LDA predicts that an atomically thin sheet of BiSbSTe<sub>2</sub> (space group R3m, rhombohedral) (layer count 1) has a cleaving energy of 0.39 J m⁻².
PET-OMat-S+D3(BJ) (machine-learned potential) predicts that an atomically thin sheet of Sb<sub>6</sub>STe<sub>8</sub> (space group C2/m, monoclinic) (2L) has a cleaving energy of 0.39 J m⁻².
PBE+D3(BJ) gives an atomically thin sheet of 3R-tungsten(IV) sulfide (3L) a cleaving energy of 0.59 J m⁻².
optB88-vdW predicts that a freestanding sheet of GeBiSbTe4 (space group #160) (2-layer stack) has a cleaving energy of 0.43 J m⁻².
PBE+D3(BJ) gives an atomically thin sheet of indium(II) telluride (InTe) (space group R3m, rhombohedral) (3L) a cleaving energy of 0.32 J m⁻².
r2SCAN+D3(BJ) predicts that an atomically thin sheet of ordered Hf<sub>0.5</sub>Ti<sub>0.5</sub>S<sub>2</sub> (space group P2/m, monoclinic) (layer count 1) has a cleaving energy of 0.37 J m⁻².
r2SCAN+rVV10 predicts that an atomically thin sheet of mercury(II) sulfate (HgSO<sub>4</sub>) (space group Pmn2<sub>1</sub>, orthorhombic) (layer count 1) has a cleaving energy of 0.80 J m⁻².
r2SCAN+D3(BJ) predicts that an atomically thin sheet of ordered WS<sub>1.5</sub>Te<sub>0.5</sub> (space group Pmn2<sub>1</sub>, orthorhombic) (2L) has a cleaving energy of 0.52 J m⁻².
PBE+D3(BJ) predicts that an atomically thin sheet of diantimony tritelluride (Sb<sub>2</sub>Te<sub>3</sub>) (space group Pnma, orthorhombic) (2L) has a cleaving energy of 0.55 J m⁻².
PET-MAD-S 1.6+D3(BJ) (machine-learned potential) predicts that an atomically thin sheet of diantimony triselenide (Sb<sub>2</sub>Se<sub>3</sub>) (space group Pnma, orthorhombic) (layer count 1) has a cleaving energy of 0.44 J m⁻².
vdW-DF-C09 gives an atomically thin sheet of GeBi<sub>2</sub>Te<sub>4</sub> (space group R-3m, rhombohedral) (2L) a cleaving energy of 0.44 J m⁻².
PBEsol+D3 predicts that an atomically thin sheet of TlGaSeTe (space group R3m, rhombohedral) (2L) has a cleaving energy of 0.46 J m⁻².
r2SCAN+rVV10 gives an atomically thin sheet of dibismuth tritelluride (Bi<sub>2</sub>Te<sub>3</sub>) (space group R-3m, rhombohedral) (2L) a cleaving energy of 0.30 J m⁻².
PBE+D3(BJ) gives an atomically thin sheet of vanadium platinum selenide (VPt<sub>2</sub>Se<sub>6</sub>) (space group C2/m, monoclinic) (layer count 1) a cleaving energy of 0.68 J m⁻².
rev-vdW-DF2 gives an atomically thin sheet of 3R-molybdenum(IV) selenide (space group R3m, rhombohedral) (2L) a cleaving energy of 0.39 J m⁻².
r2SCAN+rVV10 gives an atomically thin sheet of CdI2-type hafnium(IV) sulfide (4L) a cleaving energy of 0.31 J m⁻².
PBE+D3(BJ) predicts that a sheet of WSSe (space group P-3m1) (2 layers) has a cleaving energy of 0.62 J m⁻².
LDA predicts that an atomically thin sheet of ordered GeS<sub>0.5</sub>Se<sub>0.5</sub> (space group Pmc2<sub>1</sub>, orthorhombic) (layer count 1) has a cleaving energy of 0.54 J m⁻².
PBE+D3(BJ) gives an atomically thin sheet of Janus SnSSe (space group P3m1, trigonal) (layer count 1) a cleaving energy of 0.34 J m⁻².
LDA predicts that a sheet of VS2 (space group P-3m1) (3 layers) has a cleaving energy of 0.31 J m⁻².
r2SCAN+D3(BJ) gives an atomically thin sheet of tetragonal bismuth(III) oxybromide (3L) a cleaving energy of 0.32 J m⁻².
PBE+D3(BJ) predicts that an atomically thin sheet of tin copper oxide (SnCuO<sub>2</sub>) (space group P4mm, tetragonal) (2L) (remark: doubtful) has a cleaving energy of 0.43 J m⁻².
PBE+D3(BJ) gives an atomically thin sheet of 2H β-gallium monoselenide (layer count 1) a cleaving energy of 0.30 J m⁻².
PBE+D3(BJ) predicts that an atomically thin sheet of PdTa<sub>2</sub>S<sub>2</sub>Se<sub>4</sub> (space group C2/m, monoclinic) (2L) has a cleaving energy of 0.54 J m⁻².
PET-MAD-S 1.6 (machine-learned potential) predicts that an atomically thin sheet of ordered Sn<sub>0.5</sub>Ge<sub>0.5</sub>F<sub>2</sub> (space group P2<sub>1</sub>, monoclinic) (layer count 1) (remark: doubtful: it includes the strain energy of another functional's geometry) has a cleaving energy of 0.17 J m⁻².
PBE+D3(BJ) predicts that an atomically thin sheet of zinc bismuth selenide (ZnBi<sub>2</sub>Se<sub>4</sub>) (space group R-3m, rhombohedral) (layer count 1) has a cleaving energy of 0.41 J m⁻².
PET-MAD-S 1.6+D3(BJ) (machine-learned potential) gives an atomically thin sheet of rhombohedral moly disulfide (3L) a cleaving energy of 0.51 J m⁻².
LDA gives an atomically thin sheet of stannic fluoride (SnF<sub>4</sub>) (space group I4/mmm, tetragonal) (layer count 1) a cleaving energy of 0.52 J m⁻².
r2SCAN+D3(BJ) predicts that an atomically thin sheet of SbGaSe<sub>2</sub>Te (space group C2/m, monoclinic) (2L) (remark: doubtful: the cells may differ in a second way, such as a distortion that only some of them made, so their differences needn't come from the stated change) has a cleaving energy of -0.29 J m⁻².
PBE+D3(BJ) predicts that an atomically thin sheet of β-gallium monosulfide (3L) has a cleaving energy of 0.29 J m⁻².
PBE+D3(BJ) gives a sheet of Bi3Se4 (space group R-3m) (2 layers) a cleaving energy of 0.40 J m⁻².
PBE+D3(BJ) predicts that an atomically thin sheet of gamma-diindium trisulfide (space group P-3m1, trigonal) (layer count 1) has a cleaving energy of 0.32 J m⁻².